Computed values

Calculations on Er₅Ni₂In in I4/mcm with r2SCAN yield a volume of 23.6 Å³/atom.
Calculations on CoRh5 in P-3m1 with r2SCAN yield a d ln M/d ln V of 1.54 and a bulk modulus under hydrostatic loading of 260 GPa.
With r2SCAN, we obtain for a dilute B solute on Ge's site in TaGe2 in P6222 an enthalpy of solution at saturation of 2.71 eV and a volume change ΔV of -8.0 Å³ per solute atom.
With r2SCAN, we obtain for BaCa₂F₈ in C2/m an average electron effective mass of 42.00 m0.
With r²SCAN+U and HSE06, we obtain for monoclinic CoGeO₃ a highest infrared-active longitudinal optical mode frequency of 861 cm^-1.
With r²SCAN + SOC, we obtain for LiBaP in P-6m2 a valence-band spin splitting of 0.00 meV and a spin splitting ΔCB of 0.00 meV.
Calculations on a (100)-oriented LiSrN surface in P4₂/mmc with r²SCAN+rVV10 yield a surface energy of 0.95 J m⁻².
Calculations on La₂Ru₃IrGe₄ in P-4m2 with r2SCAN yield a density of states at the Fermi energy of 0.40 per eV per atom.
With vdW-DF3-opt1, we obtain for In₅NP₂As₂ in R3m a min. optical phonon freq. at Γ (imag. as negative) of 30.22 cm^-1.
With strained cells' levels (r²SCAN, without spin-orbit coupling), we obtain for ScAlCO in R-3m (temperature: 600, bands: hse06, carriers: electrons, doping: 19) a deformation potential constant E1 for electrons of 2.3 eV.
With HSE06 + SOC, we obtain for conduction electrons in Ba(ClO₃)₂·H₂O in C2/c a Seebeck coefficient at 600 K and a carrier concentration of 1e+18 cm⁻³ of -764 μV/K, a Seebeck coefficient at 600 K and a carrier concentration of 1e+19 cm⁻³ of -566 μV/K, a Seebeck coefficient at 600 K and a carrier concentration of 1e+20 cm⁻³ of -368 μV/K and a Seebeck coefficient at 600 K and a carrier concentration of 1e+21 cm⁻³ of -173 μV/K.
Calculations on SrAu11Ge in C2/m with r2SCAN yield a ⟨ε2^inter⟩ (800–2500 nm) of 51.
With r²SCAN+rVV10 with HSE06 band edges, we obtain for a film of FeS₂(100) on SrTiO₃(100) a valence band discontinuity ΔEv (positive if higher in FeS₂) of 0.09 eV and a conduction band discontinuity ΔEc (positive if higher in FeS₂) of -1.01 eV.
Calculations on RbSnP in R3m with HSE12 yield a calculated VBM–CBM gap of 1.66 eV.
With rSCAN, we obtain for BaSrO₄ in P-1 (2/2 superlattice) (remark: doubtful: it includes the strain energy of another functional's geometry) an enthalpy of formation of -2.05 eV atom⁻¹.
Calculations on SrCoIO₆ in P312 with r2SCAN yield a valence-band hole effective mass within the ab plane of 16 m0 and a m*h,∥c of 11 m0.
With r2SCAN, we obtain for a (101)-oriented Y₂Au₂Bi surface in P4/mbm (film thickness 10.3 Å) an average DOS within approximately ±0.2 eV of the Fermi level of 0.550 states/eV per atom.
With r2SCAN, we obtain for Ni₃S₂ in P-42₁m a net magnetization of 0.06 Bohr magnetons per atom.
With r2SCAN, we obtain for Cu₂Zn₈Ga in C2/m a L* value of 91, a CIELAB red-green coordinate a* of -2, a color parameter b* of -1 and a C* (CIELAB color) of 2.
With PBEsol, we obtain for the (001) surface of MgB4 in Pnma (7.4 Å film) a surface energy of 2.42 J m⁻².
Calculations on LaNiGe3 in I4mm with r2SCAN yield a volume of 18.8 Å³/atom.
Calculations on TiTa₂Ir in Ama2 with r2SCAN yield a PDOS(EF) of titanium 3d orbitals per eV per atom of Ti of 0.71, a PDOS(EF) of tantalum 5d orbitals per eV per atom of Ta of 0.57 and a PDOS(EF) of iridium 5d orbitals per eV per atom of Ir of 0.34.
With HISS, we obtain for CaTlSeBr in R3m a calculated smallest direct gap of 3.506 eV.
Calculations on fluorine on the oxygen site (F_O) in orthorhombic SrHfO₃ in Pnma (4c site (0.48, 0.25, 0.57), most favorable growth conditions for this defect) with r²SCAN with HSE06 band edges (remark: further charges may be stable) yield a formation energy E_f of the defect with charge +1 for a Fermi level at the top of the valence band of -4.04 eV and a formation energy E_f of the defect with charge -1 for a Fermi level at the top of the valence band of 7.71 eV.
With PBEsol, we obtain for Zr₃Mn₃Co₃SiGe₂ in Imm2 a volume of 13.1 Å³/atom.
Calculations on a film of ZrCl₂(0001) on TeO₂(100) with r²SCAN+rVV10 with HSE06 band edges yield a valence band discontinuity ΔEv (positive if higher in ZrCl₂) of 2.13 eV and a conduction band discontinuity ΔEc (positive if higher in ZrCl₂) of -0.63 eV.
Calculations on Tl6HgBr8 in R-3 with HSE06 yield a calculated VBM–CBM gap of 2.63 eV.
With r2SCAN, we obtain for VWCr2 in F-43m a density of states at the Fermi energy of 0.78 per eV per atom.
Calculations on Al₂TeS₄ in C2/m (at the lattice parameters of In₂TeS₄) with rev-vdW-DF2 yield a bulk modulus B0 of 10 GPa.
With r2SCAN, we obtain for Ba₂NiCuN in P4/mmm a mean net atomic charge of Ba from Bader analysis of 1.16 e, a mean net atomic charge of Ni from Bader analysis of 0.01 e, a mean net atomic charge of Cu from Bader analysis of -0.91 e and a mean net atomic charge of N from Bader analysis of -1.42 e.
Calculations on BaAg2P2 in I4/mmm with r2SCAN yield a reflectance at a wavelength of 450 nm of 34 %, a reflectance at a wavelength of 550 nm of 39 %, a reflectance at a wavelength of 633 nm of 43 % and a reflectance at a wavelength of 650 nm of 42 %.
Calculations on La₂NiCu₃Sb₄ in P-4m2 with r2SCAN yield a reflectance at a wavelength of 450 nm of 46 %, a reflectance at a wavelength of 550 nm of 55 %, a reflectance at a wavelength of 633 nm of 56 % and a reflectance at a wavelength of 650 nm of 57 %.